## NOClF2 in Pm, element: O
the Bethe-Salpeter equation for an X-ray absorption spectrum (on r²SCAN's bands) results
O K-edge XANES first-peak cross section (BSE): 9.194 Mb